Computed values

Q: What does r2SCAN+DMFT at 600 K with a fixed double counting give for La2Fe2GaGe3 in P1 (double counting: fixed, bands: r2scan, kelvin: 600)?
A: The magnetic ions' share of the states at the poorer edge of the gap by DMFT, taken as 0 if there is no gap or a wide band sets it is 0.00 %.

Task: estimate the PBEsol+DMFT at 600 K with a fixed double counting result for CoNi in Pmma.
Answer: magnetic ions' share of the states at the poorer edge of the gap by DMFT, taken as 0 if there is no gap or a wide band sets it 0.00 %

Task: estimate the r2SCAN+DMFT at 600 K with a fixed double counting result for ZrCoRh2 in Cmcm (double counting: fixed, bands: r2scan, kelvin: 600).
Answer: magnetic ions' share of the states at the poorer edge of the gap by DMFT, taken as 0 if there is no gap or a wide band sets it 0.00 %

Task: estimate the r2SCAN+DMFT at 600 K with a fixed double counting result for TiGeSb in P4/nmm.
Answer: magnetic ions' share of the states at the poorer edge of the gap by DMFT, taken as 0 if there is no gap or a wide band sets it 0.00 %

Q: What does PBEsol+DMFT at 600 K with a fixed double counting give for Cr4Co4Ga3 in I4/mmm (double counting: fixed, kelvin: 600)?
A: The magnetic ions' share of the states at the poorer edge of the gap by DMFT, taken as 0 if there is no gap or a wide band sets it is 0.00 %.

Q: What does PBEsol+DMFT at 600 K give for La2IrO6 in P2_1/c?
A: The magnetic ions' share of the states at the poorer edge of the gap by DMFT, taken as 0 if there is no gap or a wide band sets it is 43 %.

Task: estimate the r2SCAN+DMFT at 600 K with a fixed double counting result for TaMn2Fe6 in R-3.
Answer: magnetic ions' share of the states at the poorer edge of the gap by DMFT, taken as 0 if there is no gap or a wide band sets it 0.00 % and mean lasting moment of the Mn atoms by DMFT 2.07 μB

Task: estimate the r2SCAN+DMFT at 600 K result for Li3Ca2Ni3N3 in P-62m.
Answer: magnetic ions' share of the states at the poorer edge of the gap by DMFT, taken as 0 if there is no gap or a wide band sets it 0.00 %

Task: estimate the PBEsol+DMFT at 600 K with a fixed double counting result for C14 NbCo2 in P6_3/mmc.
Answer: magnetic ions' share of the states at the poorer edge of the gap by DMFT, taken as 0 if there is no gap or a wide band sets it 0.00 %

Q: What does PBEsol+DMFT at 600 K with a fixed double counting give for Fe6Ge5 in C2/m?
A: The magnetic ions' share of the states at the poorer edge of the gap by DMFT, taken as 0 if there is no gap or a wide band sets it is 0.00 % and the mean lasting moment of the Fe atoms by DMFT is 1.12 μB.

Task: estimate the PBEsol+DMFT at 600 K with a fixed double counting result for MnO3 in R-3c (double counting: fixed, bands: pbesol, kelvin: 600).
Answer: magnetic ions' share of the states at the poorer edge of the gap by DMFT, taken as 0 if there is no gap or a wide band sets it 0.00 % and mean lasting moment of the Mn atoms by DMFT 1.03 μB

Q: What does PBEsol+DMFT at 600 K with a fixed double counting give for ZrTi2Ga4 in I4/mmm?
A: The magnetic ions' share of the states at the poorer edge of the gap by DMFT, taken as 0 if there is no gap or a wide band sets it is 0.00 %.

Q: What does r2SCAN+DMFT at 600 K with a fixed double counting give for Ti3Mn3GeSi2 in P-62m (double counting: fixed, bands: r2scan, kelvin: 600)?
A: The magnetic ions' share of the states at the poorer edge of the gap by DMFT, taken as 0 if there is no gap or a wide band sets it is 0.00 %.

Task: estimate the PBEsol+DMFT at 600 K with a fixed double counting result for Fe3Al2Si4 in Cmcm.
Answer: magnetic ions' share of the states at the poorer edge of the gap by DMFT, taken as 0 if there is no gap or a wide band sets it 0.00 %

Q: What does r2SCAN+DMFT at 833 K with U = 11.7 eV, J = 1.29 eV and a fixed double counting give for Ni6AlSi in P4/mmm (u: 11.7, j: 1.29, double counting: fixed, bands: r2scan, kelvin: 833)?
A: The magnetic ions' share of the states at the poorer edge of the gap by DMFT, taken as 0 if there is no gap or a wide band sets it is 0.00 %.

Task: estimate the PBEsol+DMFT at 600 K with U = 3 eV result for MgMn5O8 in I-4m2 (u: 3.0, double counting: following, bands: pbesol, kelvin: 600).
Answer: magnetic ions' share of the states at the poorer edge of the gap by DMFT, taken as 0 if there is no gap or a wide band sets it 67 %

Q: What does r2SCAN+DMFT at 600 K with a fixed double counting give for Nb5Mn4Pd in C2/m (double counting: fixed, bands: r2scan, kelvin: 600)?
A: The magnetic ions' share of the states at the poorer edge of the gap by DMFT, taken as 0 if there is no gap or a wide band sets it is 0.00 %.

Q: What does PBEsol+DMFT at 600 K with a fixed double counting give for TaMoCo4Zn2 in P4/mmm (double counting: fixed, bands: pbesol, kelvin: 600)?
A: The magnetic ions' share of the states at the poorer edge of the gap by DMFT, taken as 0 if there is no gap or a wide band sets it is 0.00 %.

Task: estimate the PBEsol+DMFT at 600 K with a fixed double counting result for Hf2Ti2VMn6Si in P-3m1 (double counting: fixed, bands: pbesol, kelvin: 600).
Answer: magnetic ions' share of the states at the poorer edge of the gap by DMFT, taken as 0 if there is no gap or a wide band sets it 0.00 %

Q: What does r2SCAN+DMFT at 600 K with a fixed double counting give for LaFe2Ge2 in I4/mmm (double counting: fixed, bands: r2scan, kelvin: 600)?
A: The magnetic ions' share of the states at the poorer edge of the gap by DMFT, taken as 0 if there is no gap or a wide band sets it is 0.00 %.

Task: estimate the PBEsol+DMFT at 600 K with a fixed double counting result for Sc3Ir4Zn in Im-3m (double counting: fixed, bands: pbesol, kelvin: 600).
Answer: magnetic ions' share of the states at the poorer edge of the gap by DMFT, taken as 0 if there is no gap or a wide band sets it 0.00 %

Q: What does r2SCAN+DMFT at 600 K with a fixed double counting give for Hf4NbSn3 in P-31m (double counting: fixed, bands: r2scan, kelvin: 600)?
A: The magnetic ions' share of the states at the poorer edge of the gap by DMFT, taken as 0 if there is no gap or a wide band sets it is 0.00 %.

Q: What does PBEsol+DMFT at 600 K with U = 5 eV and a fixed double counting give for Ni2Pd6B in Fm-3m (u: 5.0, double counting: fixed, bands: pbesol, kelvin: 600)?
A: The magnetic ions' share of the states at the poorer edge of the gap by DMFT, taken as 0 if there is no gap or a wide band sets it is 0.00 %.

Q: What does r2SCAN+DMFT at 600 K with a fixed double counting give for VCoRhSn in F-43m (double counting: fixed, bands: r2scan, kelvin: 600)?
A: The magnetic ions' share of the states at the poorer edge of the gap by DMFT, taken as 0 if there is no gap or a wide band sets it is 0.00 %.